compound	space group	functional	remark	result
RuRh2Ga3 intermetallic	P4/mmm	PBEsol	-	conventional cell volume (6 atoms) 80.22 Å³
HfIr2	Fd-3m	PBE	-	unit cell volume 405.4 Å³; number of formula units Z 8
xenotime-type LuAsO4	-	r2SCAN	-	cell volume (Z = 4) 301.7 Å³
cesium rubidium silver fluoride CsRbAg2F6	I422	LDA	doubtful	cell volume 313.4 Å³; number of formula units Z 2; volume per atom 15.67 Å³
Ni6In intermetallic	R-3	PET-OMat-S (machine-learned potential)	-	unit cell volume (hexagonal axes) 256.5 Å³; number of formula units Z 3; volume per atom 12.21 Å³
Ti8O13	R-3	r²SCAN+U	-	unit-cell volume (hexagonal axes, 63 atoms) 759.2 Å³
Ta4Os intermetallic	I4/m	mBEEF	-	cell volume 164.2 Å³; number of atoms in the cell 10
MgCu2In intermetallic	P6_3/mmc	r2SCAN	-	unit-cell volume (8 atoms) 131.8 Å³; volume per atom 16.48 Å³
titanium tantalum oxide TiTaO4	I-4m2	MACE-MPA-0 (machine-learned potential)	-	unit cell volume 150.5 Å³; number of formula units Z 2; volume per atom 12.54 Å³
Pt4Ca4Si3Ge	R3	r2SCAN	-	unit-cell volume (hexagonal axes) 776.3 Å³; number of atoms in the cell 36
Ti	Im-3m	PET-MAD-S 1.6 (machine-learned potential)	-	unit cell volume (2 atoms) 34.64 Å³; volume per atom 17.32 Å³
rock-salt CaO	Fm-3m	r2SCAN	-	unit cell volume 111.0 Å³; number of formula units Z 4